According to rev-vdW-DF2, the CaHgBr₂ (112̄0) surface in R3̄m, #166 (film thickness 6.2 Å) has a computed smallest valence-to-conduction band gap at the same k-point of 2.697 eV.
According to r2SCAN, Ta₂RuPt in P4/mmm, #123 has a ⟨V_Bader⟩(Ta) of 13.5 Å^3, a ⟨V_Bader⟩(Ru) of 16.9 Å^3 and a ⟨V_Bader⟩(Pt) of 19.8 Å^3.
According to HSEsol, the MgAg₈Sn₂ (110) surface in C2/m, #12 (film thickness 7.9 Å) has a computed energy gap of 0.00 eV.
At the HSE06 level, YGe₂NbO₈ in I4̄m2, #119 shows a computed smallest valence-to-conduction band gap at the same k-point of 4.751 eV.
At the r2SCAN level, SrZn(SeO₄)₂ in R3̄, #148 (T = 300 K) shows an a-axis lattice thermal conductivity of 1.2 W/mK, a b-direction phonon thermal conductivity k_ph of 1.2 W/mK and a κ_L along c of 1.1 W/mK.
According to r²SCAN shifted to the HSE06 gap, stillwellite-type BaBPO₅ has a refractive index for 589 nm light polarised normal to the c axis of 1.66 and a refractive index for 589 nm light polarised parallel to the c-axis of 1.67.
According to HSEsol, ZrPtSi₂ in Cmcm, #63 has a D(E) averaged from about 0.4 eV below to about 0.4 eV above E_F of 0.183 states/eV per atom.
At the r²SCAN+rVV10 level, La₈PdAs₃Te₄ in R3̄m, #166 shows a Te 5p partial density of states at the Fermi level per eV per Te atom of 0.055.
According to r2SCAN, the 237Np Mössbauer effect in K₂NpCl₆ in C2/m, #12 has a δ_IS (Np, rel. to NpAl₂) of -6 mm/s.
According to HSE06, Mg₃SSe₂ in Immm, #71 has a computed energy gap of 2.89 eV.
At the r²SCAN+rVV10 level, a bcc Li (110)/orthorhombic Cu₃Ge (100) stack shows an ideal work of separation (W_sep) of 1.88 J m-2, a smallest cross-interface atomic separation of 2.41 Å and a work function of the film minus that of the substrate of -1.59 eV.
At the MACE-MPA-0 (machine-learned potential) level, TiCo₄Ni in F4̄3m, #216 shows a polycrystalline longitudinal sound velocity of 6.343 km/s, an isotropic aggregate V_S of 3.219 km/s and a θ_D from elastic constants of 469.3 K.
According to r2SCAN, Eu₂Mg₃H₁₀ in C2/m, #12 has an E above hull of 14 meV atom⁻¹, a cohesive energy of 2.62 eV atom⁻¹ and a ρ of 3.89 g/cc.
At the r2SCAN level, PuPdPt₂ in P4/mmm, #123 shows an interband part of Im ε(ω) at a photon energy of 3 eV of 28 and an interband part of Im ε(ω) at a photon energy of 5 eV of 12.
According to r2SCAN, CsCa(N₃)₃·H₂O in P1̄, #2 has a mean Cs on-site force constant of 28 N/m, a mean Ca on-site force constant of 115 N/m, a mean O on-site force constant of 564 N/m, a mean N on-site force constant of 700 N/m and a mean H on-site force constant of 267 N/m.
According to r2SCAN, AgCd₂AlS₄ in I4̄2m, #121 has a high-frequency dielectric constant of 5.34, an ionic part of the relative permittivity of 3.18, a real part of the refractive index of 2.31, a refractive index anisotropy (Δn) of 0.038, an electronic zero-frequency reflectivity R(0) of 0.157 and a clamped-ion polarisability of 26.3 Å³ per formula unit.
According to r2SCAN, Cu₄InP₁₀ in R3m, #160 has an average interband dielectric loss factor ε″ over the 800–2500 nm band of 4.0.
At the HSE06 level, the Lu₂Au₂Sn (100) surface in P4₂/mnm, #136 (film thickness 11.6 Å) (remark: doubtful: it includes the strain energy of another functional's geometry) shows a surface energy of 1.32 J m-2.
At the r2SCAN level, MoRu₅ in Cm, #8 shows an E_f of -0.01 eV atom⁻¹.
At the PBEsol level, Sc₄Co₂NiZn in R3̄m, #166 (+3% [11̄00] uniaxial strain) shows a V/N of 15.7 Å³/atom.
According to r2SCAN, Hf₅MnZn₄ in P4/mmm, #123 has a B_0 of 133 GPa.
At the r²SCAN+rVV10 level, a cubic LuPd (100)/monoclinic Ba₃As₁₄ (011) stack (remark: this method failed a lab check: work of separation) shows an ideal work of separation (W_sep) of 2.60 J m-2.
At the r2SCAN level, Fe₅Ni₃ in Cmmm, #65 shows a logarithmic volume derivative of the magnetic moment of 0.53 and a bulk modulus of 181 GPa.
According to MS2, NaMnF3 in Pnma has a computed direct band gap of 2.69 eV.